Simulation summary

| Compound | Symmetry | Theory | Result |
|---|---|---|---|
| Cs1 N4 Nb1 Rb1 V1 | #216 | DFT-HSE06 | conventional cell volume (Z = 4) 622.1 Å³ |
| CoB | Pnma | CHGNet 0.3.0 (machine-learned potential) | conventional cell volume 62.04 Å³; number of formula units Z 4; volume per atom 7.755 Å³ |
| TiIr | P4/mmm | DFT (LDA) | conventional cell volume (2 atoms) 28.62 Å³ |
| GaAlGeO5 | Pnnm | DFT-r2SCAN | conventional cell volume (Z = 4) 377.0 Å³ |